r2SCAN gives tetragonal Nb<sub>5</sub>Ru (P4/mmm, no. 123) a unit cell volume of 103.2 Å³ and a number of formula units Z of 1.
PET-MAD-S 1.6+D3(BJ) (machine-learned potential) gives monoclinic GeTeSe (P2<sub>1</sub>/c, no. 14) a cell volume (Z = 4) of 366.0 Å³ and a volume per atom of 30.50 Å³.
optB88-vdW predicts that monoclinic Ti<sub>2</sub>Cl<sub>3</sub>IBr<sub>2</sub> (Pm, no. 6) has a cell volume V of 219.5 Å³ and a number of atoms in the cell of 8.
r²SCAN+U+rVV10 gives NiAs2O6 (P-31m) a unit cell volume (9 atoms) of 86.94 Å³ and a volume per atom of 9.660 Å³.
r2SCAN gives α-Si3N4 (P31c) a volume of the unit cell of 292.4 Å³ and a number of atoms in the cell of 28.
LDA gives monoclinic TiSnS<sub>4</sub> (C2/m, no. 12) a cell volume V of 468.9 Å³ and a number of formula units Z of 4.
r2SCAN gives hexagonal Sc<sub>2</sub>AuZnSi<sub>2</sub> (P-6m2, no. 187) a volume of the conventional unit cell (Z = 1) of 104.5 Å³ and a volume per atom of 17.41 Å³.
LDA gives orthorhombic InAl<sub>4</sub>N<sub>5</sub> (Imm2, no. 44) a unit cell volume (20 atoms) of 220.8 Å³ and a volume per atom of 11.04 Å³.
PBEsol gives tetragonal MnPd<sub>2</sub>PtNi<sub>4</sub> (P4/mmm, no. 123) a unit-cell volume of 99.40 Å³ and a number of formula units Z of 1.
LDA gives rhombohedral W<sub>3</sub>Fe (R-3m, no. 166) a unit cell volume (hexagonal axes) of 171.5 Å³ and a number of formula units Z of 3.
r²SCAN+U gives rhombohedral Cu<sub>2</sub>FeSc<sub>2</sub>RhO<sub>7</sub> (R3m, no. 160) a cell volume V (hexagonal axes) of 468.0 Å³, a number of formula units Z of 3 and a volume per atom of 12.00 Å³.
HSE12s gives tetragonal TiTa<sub>5</sub>Ni<sub>2</sub> (P-4m2, no. 115) a conventional cell volume of 127.5 Å³ and a number of atoms in the cell of 8.